{"formula": "MnCo5", "sg": "P-62m", "xc": "DFT (r2SCAN)", "unscreened Drude plasma energy [eV]": 6.11, "lowest bare plasma energy over all polarisations [eV]": 5.89, "LSPR quality factor −ε′/ε″ (λ = 633 nm)": 0.30, "opaque-surface solar absorptance α_sol [%]": 32, "visible transmittance T_vis at a film thickness of 10 nm [%]": 16, "mean imaginary part of the interband dielectric function from 800 to 2500 nm": 38}
{"formula": "quadruple perovskite V4Cu3NaO12", "xc": "DFT (r2SCAN)", "unscreened Drude plasma energy [eV]": 2.23, "position of the lowest plasmon resonance [eV]": 11.38, "opaque-surface solar absorptance α_sol [%]": 66, "visible transmittance T_vis at a film thickness of 10 nm [%]": 51, "mean imaginary part of the interband dielectric function from 800 to 2500 nm": 11}
{"formula": "Zn8Pd3Ba3", "sg": "No. 71", "xc": "DFT (r2SCAN)", "unscreened Drude plasma energy [eV]": 3.66, "lowest bare plasma energy over all polarisations [eV]": 2.88, "position of the lowest plasmon resonance [eV]": 9.71, "LSPR quality factor −ε′/ε″ (λ = 633 nm)": 0.63, "opaque-surface solar absorptance α_sol [%]": 37, "visible transmittance T_vis at a film thickness of 10 nm [%]": 37}
{"formula": "MgZr3As4", "sg": "Cmmm", "xc": "DFT (r2SCAN)", "unscreened Drude plasma energy [eV]": 4.20, "lowest bare plasma energy over all polarisations [eV]": 4.03, "position of the lowest plasmon resonance [eV]": 18.06, "opaque-surface solar absorptance α_sol [%]": 54, "visible transmittance T_vis at a film thickness of 10 nm [%]": 38, "hyperbolic spectral bandwidth Δ(ħω) [eV]": 0.00}
{"formula": "GaGd3O", "sg": "No. 221", "xc": "DFT (r2SCAN)", "unscreened Drude plasma energy [eV]": 2.33, "position of the lowest plasmon resonance [eV]": 9.00, "LSPR quality factor −ε′/ε″ (λ = 633 nm)": 0.25, "opaque-surface solar absorptance α_sol [%]": 44, "visible transmittance T_vis at a film thickness of 10 nm [%]": 26, "mean imaginary part of the interband dielectric function from 800 to 2500 nm": 28}
{"formula": "TiZr2Te6", "sg": "No. 12", "xc": "r2SCAN+rVV10", "unscreened Drude plasma energy [eV]": 2.11, "lowest bare plasma energy over all polarisations [eV]": 1.42, "position of the lowest plasmon resonance [eV]": 17.23, "opaque-surface solar absorptance α_sol [%]": 58, "visible transmittance T_vis at a film thickness of 10 nm [%]": 52, "hyperbolic spectral bandwidth Δ(ħω) [eV]": 0.02}
{"formula": "Mo5W2", "sg": "No. 166", "xc": "DFT (r2SCAN)", "unscreened Drude plasma energy [eV]": 7.70, "lowest bare plasma energy over all polarisations [eV]": 7.62, "position of the lowest plasmon resonance [eV]": 10.98, "opaque-surface solar absorptance α_sol [%]": 35, "visible transmittance T_vis at a film thickness of 10 nm [%]": 15, "hyperbolic spectral bandwidth Δ(ħω) [eV]": 0.00}
{"formula": "AgPt4Pd", "sg": "No. 123", "xc": "DFT (r2SCAN)", "unscreened Drude plasma energy [eV]": 5.81, "lowest bare plasma energy over all polarisations [eV]": 4.35, "LSPR quality factor −ε′/ε″ (λ = 633 nm)": 0.99, "opaque-surface solar absorptance α_sol [%]": 23, "visible transmittance T_vis at a film thickness of 10 nm [%]": 21, "hyperbolic spectral bandwidth Δ(ħω) [eV]": 0.00}
{"formula": "Ti3Zr3Ge2Si", "sg": "No. 189", "xc": "DFT (r2SCAN)", "unscreened Drude plasma energy [eV]": 2.42, "lowest bare plasma energy over all polarisations [eV]": 1.82, "position of the lowest plasmon resonance [eV]": 17.73, "LSPR quality factor −ε′/ε″ (λ = 633 nm)": 0.17, "opaque-surface solar absorptance α_sol [%]": 46, "visible transmittance T_vis at a film thickness of 10 nm [%]": 30}
{"formula": "ScAuZn11", "sg": "C2/m", "xc": "DFT (r2SCAN)", "unscreened Drude plasma energy [eV]": 5.64, "lowest bare plasma energy over all polarisations [eV]": 5.03, "position of the lowest plasmon resonance [eV]": 12.30, "LSPR quality factor −ε′/ε″ (λ = 633 nm)": 0.25, "opaque-surface solar absorptance α_sol [%]": 32, "visible transmittance T_vis at a film thickness of 10 nm [%]": 17}
{"formula": "LiCaGe2", "sg": "Pnma", "xc": "DFT (r2SCAN)", "unscreened Drude plasma energy [eV]": 2.78, "lowest bare plasma energy over all polarisations [eV]": 2.06, "position of the lowest plasmon resonance [eV]": 13.71, "opaque-surface solar absorptance α_sol [%]": 60, "visible transmittance T_vis at a film thickness of 10 nm [%]": 38, "hyperbolic spectral bandwidth Δ(ħω) [eV]": 0.00}
{"formula": "Sn5PtCa3", "sg": "No. 189", "xc": "DFT (r2SCAN)", "unscreened Drude plasma energy [eV]": 4.18, "lowest bare plasma energy over all polarisations [eV]": 3.47, "position of the lowest plasmon resonance [eV]": 12.71, "LSPR quality factor −ε′/ε″ (λ = 633 nm)": 0.22, "opaque-surface solar absorptance α_sol [%]": 41, "visible transmittance T_vis at a film thickness of 10 nm [%]": 22}
{"formula": "Sn3ZnMg4", "sg": "No. 123", "xc": "DFT (r2SCAN)", "unscreened Drude plasma energy [eV]": 8.83, "lowest bare plasma energy over all polarisations [eV]": 6.47, "position of the lowest plasmon resonance [eV]": 12.67, "LSPR quality factor −ε′/ε″ (λ = 633 nm)": 1.1, "opaque-surface solar absorptance α_sol [%]": 16, "visible transmittance T_vis at a film thickness of 10 nm [%]": 15}
{"formula": "Ba2Pt4AgAs3", "sg": "P-4m2", "xc": "DFT (r2SCAN)", "unscreened Drude plasma energy [eV]": 3.98, "lowest bare plasma energy over all polarisations [eV]": 3.26, "position of the lowest plasmon resonance [eV]": 12.48, "opaque-surface solar absorptance α_sol [%]": 50, "visible transmittance T_vis at a film thickness of 10 nm [%]": 31, "hyperbolic spectral bandwidth Δ(ħω) [eV]": 0.00}
{"formula": "In2Au2Ag", "sg": "No. 59", "xc": "DFT (r2SCAN)", "unscreened Drude plasma energy [eV]": 7.11, "lowest bare plasma energy over all polarisations [eV]": 6.21, "LSPR quality factor −ε′/ε″ (λ = 633 nm)": 1.1, "opaque-surface solar absorptance α_sol [%]": 23, "visible transmittance T_vis at a film thickness of 10 nm [%]": 30, "hyperbolic spectral bandwidth Δ(ħω) [eV]": 0.00}
{"formula": "Bi8Ag3Ca4", "sg": "No. 115", "xc": "r2SCAN+rVV10", "unscreened Drude plasma energy [eV]": 4.31, "lowest bare plasma energy over all polarisations [eV]": 2.73, "position of the lowest plasmon resonance [eV]": 12.66, "LSPR quality factor −ε′/ε″ (λ = 633 nm)": 1.4, "opaque-surface solar absorptance α_sol [%]": 31, "visible transmittance T_vis at a film thickness of 10 nm [%]": 53}
{"formula": "Sr4PdIn3", "sg": "Pmm2", "xc": "DFT (r2SCAN)", "unscreened Drude plasma energy [eV]": 3.09, "lowest bare plasma energy over all polarisations [eV]": 1.46, "position of the lowest plasmon resonance [eV]": 9.96, "LSPR quality factor −ε′/ε″ (λ = 633 nm)": 0.62, "opaque-surface solar absorptance α_sol [%]": 43, "visible transmittance T_vis at a film thickness of 10 nm [%]": 42}
{"formula": "Al3Sc", "sg": "No. 194", "xc": "DFT (r2SCAN)", "unscreened Drude plasma energy [eV]": 4.33, "lowest bare plasma energy over all polarisations [eV]": 4.09, "position of the lowest plasmon resonance [eV]": 15.55, "opaque-surface solar absorptance α_sol [%]": 38, "visible transmittance T_vis at a film thickness of 10 nm [%]": 14, "hyperbolic spectral bandwidth Δ(ħω) [eV]": 0.00}
{"formula": "LaIrAuSn2", "sg": "P21/m", "xc": "DFT (r2SCAN)", "unscreened Drude plasma energy [eV]": 4.53, "lowest bare plasma energy over all polarisations [eV]": 3.21, "position of the lowest plasmon resonance [eV]": 13.49, "LSPR quality factor −ε′/ε″ (λ = 633 nm)": 0.11, "opaque-surface solar absorptance α_sol [%]": 43, "visible transmittance T_vis at a film thickness of 10 nm [%]": 34}
{"formula": "Ga3Zr2Mg3", "sg": "No. 47", "xc": "DFT (r2SCAN)", "unscreened Drude plasma energy [eV]": 4.37, "lowest bare plasma energy over all polarisations [eV]": 3.63, "position of the lowest plasmon resonance [eV]": 14.56, "opaque-surface solar absorptance α_sol [%]": 46, "visible transmittance T_vis at a film thickness of 10 nm [%]": 21, "hyperbolic spectral bandwidth Δ(ħω) [eV]": 0.00}
{"formula": "IrBa2NSe", "sg": "No. 123", "xc": "r2SCAN+rVV10", "unscreened Drude plasma energy [eV]": 3.86, "lowest bare plasma energy over all polarisations [eV]": 0.38, "position of the lowest plasmon resonance [eV]": 2.59, "onset of interband transitions [eV]": 1.78, "transparency window width above the plasmon energy [eV]": 0.00, "opaque-surface solar absorptance α_sol [%]": 57}
{"formula": "La2Pd6As3", "sg": "P-62m", "xc": "DFT (r2SCAN)", "unscreened Drude plasma energy [eV]": 2.58, "lowest bare plasma energy over all polarisations [eV]": 2.48, "position of the lowest plasmon resonance [eV]": 11.54, "opaque-surface solar absorptance α_sol [%]": 45, "visible transmittance T_vis at a film thickness of 10 nm [%]": 25, "hyperbolic spectral bandwidth Δ(ħω) [eV]": 0.00}
{"formula": "Ca2RuIr3Ga4", "sg": "P-4m2", "xc": "DFT (r2SCAN)", "unscreened Drude plasma energy [eV]": 3.70, "lowest bare plasma energy over all polarisations [eV]": 2.01, "position of the lowest plasmon resonance [eV]": 13.78, "LSPR quality factor −ε′/ε″ (λ = 633 nm)": 0.33, "opaque-surface solar absorptance α_sol [%]": 37, "visible transmittance T_vis at a film thickness of 10 nm [%]": 23}
{"formula": "Pu2C3", "sg": "No. 220", "xc": "DFT (r2SCAN)", "unscreened Drude plasma energy [eV]": 0.96, "position of the lowest plasmon resonance [eV]": 15.94, "opaque-surface solar absorptance α_sol [%]": 50, "visible transmittance T_vis at a film thickness of 10 nm [%]": 36, "mean imaginary part of the interband dielectric function from 800 to 2500 nm": 33}